r2SCAN+rVV10 gives ErCCl (C2/m) a mean plasma frequency within the layers of 5.00 eV.